Compound  Space group  Method  Electron effective mass m* [mₑ]
K₅SnSb₃  P2₁/c  r2SCAN+rVV10  1.50
SnPtS4  C2/m  SCAN+rVV10  0.61
C14H10N2O4S  P-1  r2SCAN+rVV10  29.00
tin(II) chloride fluoride (SnClF)  Pnma  r2SCAN+rVV10  0.60